Computed values

formula  symmetry  functional  result
trigonal Ti2TaW2N5  P3m1  MACE-MPA-0 (machine-learned potential)  conventional cell volume (10 atoms) 100.1 Å³
CaRhF6  R-3  SevenNet-l3i5 (machine-learned potential)  volume of the conventional unit cell (hexagonal axes, 24 atoms) 379.3 Å³; volume per atom 15.80 Å³
cubic Sr2LuSbO6  Fm-3m  DFT-r2SCAN  volume of the conventional unit cell 557.6 Å³; number of atoms in the cell 40
trigonal Sn2Re2S7Se  P3m1  PBE+D3(BJ)  unit cell volume (12 atoms) 239.0 Å³; volume per atom 19.92 Å³
SrMg2Si2  I4/mmm  vdW-DF  cell volume 235.3 Å³; number of atoms in the cell 10; volume per atom 23.53 Å³
tetragonal Rb2Li2SSe  P4mm  BLYP  unit cell volume 161.6 Å³; number of atoms in the cell 6
tetragonal Sc2V2CoCu  P4/mmm  PET-OMat-S (machine-learned potential)  unit cell volume (Z = 1) 93.56 Å³
monoclinic GeBr4 (tetrabromogermane)  P21/c  rev-vdW-DF2  cell volume (20 atoms) 685.6 Å³; volume per atom 34.28 Å³
tetragonal Fr3MnF6  I4/mmm  r2SCAN+U  unit-cell volume 447.0 Å³; number of atoms in the cell 20
monoclinic CsRuH2Cl8  C2/m  r2SCAN+rVV10  unit-cell volume (Z = 2) 618.7 Å³; volume per atom 25.78 Å³
monoclinic Al8Te12S3  C2/c  r2SCAN+rVV10  volume of the unit cell 2634 Å³; number of formula units Z 4
rhombohedral TiMo  R-3m  DFT-PBEsol  unit cell volume (hexagonal axes) 94.17 Å³; number of formula units Z 3